DFT results

Task: estimate the TM result for LaMn2Si2N (space group Cmmm, No. 65).
Answer: net magnetic moment 0.00 μB/formula unit

Q: What does r2SCANh give for TlSc24In7S48 (space group R3, No. 146)?
A: The magnetic moment is 0.00 μB per formula unit.

Q: What does LDA (VWN) give for CdMnTe2 (space group P-3m1, No. 164) (remark: another spin order may be lower)?
A: The total spin moment per formula unit is 4.26 μB.

Task: estimate the r2SCAN+rVV10 result for Cs2ThBr6 (space group Fm-3m, No. 225).
Answer: magnetic moment 0.00 μB per formula unit

Q: What does HSE06 give for CaAl2C2 (space group P-3m1, No. 164)?
A: The magnetic moment is 0.00 μB per formula unit.

Q: What does r2SCAN+rVV10 give for SbAsTe2I2 (space group Cm, No. 8)?
A: The magnetic moment is 0.00 μB per formula unit.

Task: estimate the r2SCAN+rVV10 result for PtNi6Cu (space group P4/mmm, No. 123) (remark: another spin order may be lower).
Answer: net moment per formula unit 4.70 μB

Task: estimate the HSE06 result for In2MoO6 (space group P4_2/mnm, No. 136).
Answer: total magnetic moment 0.00 μB per formula unit

Task: estimate the r2SCAN result for Ti3WC (space group Pm-3m).
Answer: total spin moment per formula unit 0.00 μB

Q: What does PBEsol+SOC give for HfV2S3Se3 (space group P3m1, No. 156) (remark: another spin order may be lower)?
A: The total magnetic moment is 2.07 μB/formula unit.

Q: What does r2SCAN give for CaZr2N3 (space group P-3m1, No. 164)?
A: The total spin moment is 0.00 μB per formula unit.

Q: What does r2SCAN+rVV10 give for YAsO3 (space group P2_1/m, No. 11)?
A: The total magnetic moment is 0.00 μB per formula unit.

Task: estimate the r2SCAN+U result for CaV4O10 (space group Pmm2).
Answer: magnetic moment 0.00 μB/formula unit

Q: What does r2SCAN+U give for NaLi2TiCl6 (space group P1, No. 1)?
A: The magnetic moment per formula unit is 1.0 μB.

Task: estimate the r2SCAN+rVV10 result for ScNbF7 (space group Cmmm, No. 65).
Answer: total magnetic moment 0.00 μB/formula unit

Q: What does r2SCAN+rVV10 give for AuInTe2 (space group I-42m, No. 121)?
A: The net magnetic moment is 0.00 μB per formula unit.